Simulation summary

Compound	Theory	Remark	Result
amorphous Sb27Ge21As14S38	r2SCAN with HSE06's shift	a learned potential made the glass; this method failed a lab check: Tauc gap, between like materials	theoretical Tauc band gap 0.831 eV
amorphous SiO2-doped HfO2 (6 mol% SiO2)	r2SCAN with HSE06's shift	a learned potential made the glass	theoretical Tauc band gap 5.538 eV; refractive index n at λ = 633 nm 2.052
amorphous As21Ge5Te74	r2SCAN with HSE06's shift	a learned potential made the glass; this method failed a lab check: Tauc gap, between like materials	theoretical Tauc band gap 0.603 eV
a-SiO2-Al2O3-GeO2-B2O3 (molar ratio 49.4:15.4:27.2:8)	r2SCAN with HSE06's shift	a learned potential made the glass	theoretical Tauc band gap 5.394 eV; refractive index n at λ = 633 nm 1.546
a-SiO2-GeO2 (30 mol% GeO2, balance SiO2)	r2SCAN with HSE06's shift	a learned potential made the glass	theoretical Tauc band gap 5.933 eV; refractive index n at λ = 633 nm 1.519
amorphous Si79B21 oxynitride with 20% N	r2SCAN with HSE06's shift	a learned potential made the glass	theoretical Tauc band gap 5.73 eV; refractive index n at λ = 633 nm 1.557
a-SiO2-B2O3 (molar ratio 78.8:21.2)	r2SCAN with HSE06's shift	a learned potential made the glass	theoretical Tauc band gap 8.218 eV; refractive index n at λ = 633 nm 1.453
a-SiO2-B2O3-CaO (molar ratio 62.8:16.3:20.9)	r2SCAN with HSE06's shift	a learned potential made the glass	theoretical Tauc band gap 7.146 eV; refractive index n at λ = 633 nm 1.534
a-Al2O3-Y2O3-SiO2 (molar ratio 47:27:26.1)	r2SCAN with HSE06's shift	a learned potential made the glass	theoretical Tauc band gap 5.912 eV; refractive index n at λ = 633 nm 1.754
a-SnO2-ZnO-WO3-SiO2 (molar ratio 46:28:17:9)	r2SCAN with HSE06's shift	a learned potential made the glass	theoretical Tauc band gap 3.484 eV; refractive index n at λ = 633 nm 1.969
amorphous Si48B30Al14Sr8 oxide	r2SCAN with HSE06's shift	a learned potential made the glass	theoretical Tauc band gap 6.843 eV; refractive index n at λ = 633 nm 1.517
a-Al2O3-HfO2-ZrO2-TiO2 (molar ratio 35.1:32.4:21.6:10.8)	r2SCAN with HSE06's shift	a learned potential made the glass	theoretical Tauc band gap 4.176 eV; refractive index n at λ = 633 nm 1.941
a-Ta2O5-ZrO2 (molar ratio 33.3:66.7)	r2SCAN with HSE06's shift	a learned potential made the glass	theoretical Tauc band gap 4.815 eV; refractive index n at λ = 633 nm 2.170
a-Ta2O5-Nb2O5-GeO2 (molar ratio 45.4:22.7:31.9)	r2SCAN with HSE06's shift	a learned potential made the glass	theoretical Tauc band gap 4.449 eV; refractive index n at λ = 633 nm 2.072
a-Ge36Sb32S32	r2SCAN with HSE06's shift	a learned potential made the glass; this method failed a lab check: Tauc gap, between like materials	theoretical Tauc band gap 0.442 eV
a-HfO2-BaO-Al2O3 (molar ratio 71.7:19.6:8.7)	r2SCAN with HSE06's shift	a learned potential made the glass	theoretical Tauc band gap 5.549 eV; refractive index n at λ = 633 nm 1.961
a-Te68Sb17Ge15	r2SCAN with HSE06's shift	a learned potential made the glass; this method failed a lab check: Tauc gap, between like materials	theoretical Tauc band gap 0.631 eV
a-Si0.65Al0.3B0.05O0.84N0.66	r2SCAN with HSE06's shift	a learned potential made the glass	theoretical Tauc band gap 5.28 eV; refractive index n at λ = 633 nm 1.776
a-Ta2O5-Al2O3 (molar ratio 73:27)	r2SCAN with HSE06's shift	a learned potential made the glass	theoretical Tauc band gap 4.754 eV; refractive index n at λ = 633 nm 1.991
amorphous Ta2O5-doped HfO2 (9.9 mol% Ta2O5)	r2SCAN with HSE06's shift	a learned potential made the glass	theoretical Tauc band gap 5.009 eV; refractive index n at λ = 633 nm 2.105
a-Sn10Te90	r2SCAN with HSE06's shift	a learned potential made the glass; this method failed a lab check: Tauc gap, between like materials	theoretical Tauc band gap 0.334 eV
a-SiO2-ZrO2-Al2O3 (molar ratio 72.4:19.5:8.1)	r2SCAN with HSE06's shift	a learned potential made the glass	theoretical Tauc band gap 5.815 eV; refractive index n at λ = 633 nm 1.595
amorphous Ge26Te66S8	r2SCAN with HSE06's shift	a learned potential made the glass; this method failed a lab check: Tauc gap, between like materials	theoretical Tauc band gap 0.648 eV
amorphous Ge21Sn12Se67	r2SCAN with HSE06's shift	a learned potential made the glass; this method failed a lab check: Tauc gap, between like materials	theoretical Tauc band gap 1.355 eV
a-TiO2-Al2O3-GeO2 (molar ratio 65.9:17.6:16.5)	r2SCAN with HSE06's shift	a learned potential made the glass	theoretical Tauc band gap 4.155 eV; refractive index n at λ = 633 nm 2.117
a-La2O3-Al2O3-TeO2 (molar ratio 21.4:4.4:74.2)	r2SCAN with HSE06's shift	a learned potential made the glass	theoretical Tauc band gap 3.762 eV; refractive index n at λ = 633 nm 2.042
a-Al2O3-HfO2-SrO (molar ratio 37.9:55.2:6.9)	r2SCAN with HSE06's shift	a learned potential made the glass	theoretical Tauc band gap 5.673 eV; refractive index n at λ = 633 nm 1.869
a-SiO2-GeO2-CaO (molar ratio 57:29:14)	r2SCAN with HSE06's shift	a learned potential made the glass	theoretical Tauc band gap 5.488 eV; refractive index n at λ = 633 nm 1.579
amorphous Zr69Ba16Nb15 oxide	r2SCAN with HSE06's shift	a learned potential made the glass	theoretical Tauc band gap 4.609 eV; refractive index n at λ = 633 nm 2.117
a-Si0.66Y0.34O0.6N0.82	r2SCAN with HSE06's shift	a learned potential made the glass	theoretical Tauc band gap 4.446 eV; refractive index n at λ = 633 nm 1.995
amorphous Hf57Zr37Sc6 oxide	r2SCAN with HSE06's shift	a learned potential made the glass	theoretical Tauc band gap 5.337 eV; refractive index n at λ = 633 nm 2.110
a-Al2O3-CaO-BaO-SiO2 (molar ratio 42.9:37.1:11.4:8.6)	r2SCAN with HSE06's shift	a learned potential made the glass	theoretical Tauc band gap 5.415 eV; refractive index n at λ = 633 nm 1.688